trirutile cobalt(II) antimonate / HSE06+D3 (remark: D3 may have made this false; in its own antiferromagnetic order) / total spin moment 0.00 μB/formula unit
orthorhombic CaCdSn₂O₆ (space group Imm2) / HSE06 / total spin moment 0.00 μB/formula unit
monoclinic Zr₁₈O₄N₁₇ (space group C2/m) / r2SCAN / net moment 0.00 μB/formula unit
spinel magnesium cobaltite / r2SCAN / magnetic moment 0.00 μB per formula unit
monoclinic Sr₇Mg₁₆CrP₁₆ (space group C2/m) / r²SCANh / magnetic moment 4.0 μB/formula unit
KMnO2 (space group C2/m) / r2SCAN / total spin moment per formula unit 4.0 μB
triclinic Fe₅Co₇Si₈ (space group P1̄) / r2SCAN / total magnetic moment per formula unit 15.0 μB
orthorhombic CaGdIrPt (space group Amm2) / HSE06 (remark: another spin order may be lower) / net magnetic moment 7.01 μB/formula unit
Cs6LaSc(AsO4)4 (space group Pm) / r2SCAN / total spin moment 0.00 μB/formula unit
monoclinic GaAl₂AsSe₃ (space group Cm) / r²SCAN+rVV10 / net magnetic moment 0.00 μB/formula unit
cubic SrRu₂SnO₆ (space group Fm3̄m) / PBEsol (remark: another spin order may be lower) / total spin moment 3.06 μB per formula unit
orthorhombic FeRuP₃ (space group Cmc2₁) / r²SCAN+rVV10 / net moment per formula unit 0.00 μB
rhombohedral Sc₂Ti₃Ir (space group R3̄m) / r2SCAN (remark: another spin order may be lower) / magnetic moment per formula unit 4.28 μB
tetragonal Fe₄CoBe₂₀Al₅ (space group I4̄) / r2SCAN / total spin moment 0.00 μB per formula unit
hexagonal DyCuSn (space group P6₃mc) / r2SCAN (remark: other calculations of this phase find no net moment) / magnetic moment 4.75 μB per formula unit
NdHBr2 (space group P63/mmc) / r²SCAN+rVV10 (remark: 4f moments left out) / total spin moment 0.00 μB/formula unit
cubic Hf₃Fe (space group Pm3̄n) / PBEsol (remark: not the ground state) / net magnetic moment 0.92 μB per formula unit
orthorhombic Ni₂Pt₇ (space group Fmmm) / HSE06 (remark: another spin order may be lower) / total magnetic moment per formula unit 4.20 μB
tetragonal KFe₂As₂ (space group I4/mmm) / PBE (remark: other calculations of this phase find no net moment) / total magnetic moment per formula unit 1.51 μB
tetragonal Nb₃Ru₅B₂ (space group P4/mbm) / r2SCAN / magnetic moment 0.00 μB per formula unit
rhombohedral KZn₄As₃ (space group R3m) / r²SCAN+rVV10 / magnetic moment 0.00 μB per formula unit
orthorhombic K₂NiP₂ (space group Cmcm) / r2SCAN / magnetic moment 0.00 μB/formula unit
orthorhombic Li₇N₂Cl (space group Cmmm) / r²SCANh / total moment μ_tot 0.00 μB per formula unit
orthorhombic BaCuScTe₃ (space group Cmcm) / HSE06 / net magnetic moment 0.00 μB/formula unit
triclinic Bi₃W₂SbO₁₂ (space group P1) / r²SCAN+rVV10 / net magnetic moment 0.00 μB per formula unit
triclinic CaVO₃ (space group P1̄) / r²SCAN+U (remark: the magnetic order is undecided) / total spin moment 1.0 μB/formula unit
tetragonal MgP₂ (space group P4₁2₁2) / r2SCAN / magnetic moment 0.00 μB/formula unit
orthorhombic ReFeB₂ (space group Amm2) / TM (remark: another spin order may be lower) / net magnetic moment 1.63 μB/formula unit
tetragonal Mn₂GeO₆ (space group P4₂/mnm) / r²SCAN+U / total spin moment 0.00 μB/formula unit
orthorhombic Ag₃CuF₈ (space group C222) / r2SCAN / total spin moment 0.00 μB per formula unit
Bi4In6Ga6O21 (space group Cm) / r2SCAN / total magnetic moment per formula unit 0.00 μB
monoclinic WBi₃ (space group P2/m) / r²SCAN+rVV10 / magnetic moment 0.00 μB per formula unit